formula & space group & case & functional & result \\
\hline
CuMg4Se5 & No. 71 & - & DFT-r2SCAN & lattice constant a 3.820 Å; b 5.371 Å; lattice constant c 19.24 Å; ρ 4.675 g/cm³; average nearest-neighbour interatomic distance 2.671 Å; average nearest-neighbor distance around Mg (CN = 6) 2.716 Å \\
AgCd2GaS4 & No. 31 & neutral S-site vacancy, Wyckoff position 2a at (0, 0.82, 0.16), S-rich limit & DFT-r2SCAN & formation energy before relaxation 3.68 eV; variation of the total magnetic moment 0.0 μB \\